Computed values

r2SCAN+rVV10 run on GaCd₂LiSe₄ [I4̄, No. 82] finished: energy above hull = 2 meV/atom, cohesive energy = 3.15 eV/atom, density = 5.05 g/cm³
DFT-r2SCAN run on Ba3Sc2UO9 [P-3m1] finished: electrons per atom (filled shells, U 5f) = 2.5, band centre from the valence band top (filled shells, U 5f) = -2.17 eV, electrons per atom (filled shells, O 2p) = 4.9, band centre from the valence band top (filled shells, O 2p) = -1.86 eV